Simulation summary

compound, symmetry, functional, formation energy per atom [eV/atom], experimental value
Pt₂SrO₆, P3̄1m, TM, -1.06, -
InO, I4/mmm, r²SCAN, -1.55, -
Na₂SO₄-II, -, r²SCAN+rVV10, -2.00, "Na2SO4 (V, Fddd): formation enthalpy = -330.9 kcal/mol (298 K)"
kesterite-type ZnCu₂GeSe₄, -, r²SCAN+D3, -0.42, -
Al₅AuSi₄, I4/mmm, r²SCAN, 0.21, -
Sc₃S₂, R3̄m, r²SCAN, -1.63, -
CuAl2AsSe2, I-4m2, RPA@r²SCAN, -0.77, -
LiOH, P4/nmm, revPBE+D3, -1.56, "formation enthalpy = -484.93 kJ/mol, or -1.6753 eV/atom (298.15 K)"
Zr₂Ge, I4/mcm, LDA, -0.82, -
ordered CuI₀.₂₅Br₀.₅Cl₀.₂₅, I4̄2m, r²SCAN, -0.34, -
TeCl₄, C2/c, r²SCAN+D3, -0.79, "formation enthalpy = -326.4 kJ/mol, or -0.6766 eV/atom (298 K)"
RbCsSiTe₂S, C2/m, r²SCAN+rVV10, -0.99, -
C₈H₁₃Br₂NO₄, P2₁, r²SCAN+rVV10, -0.26, -
SnFe₃Ge₂, P6/mmm, r²SCAN, 0.04, -
CuBC₄N₄, P4̄3m, r²SCAN+rVV10, 0.22, -
CdCs₂P₂O₇, Pnma, r²SCAN, -2.33, -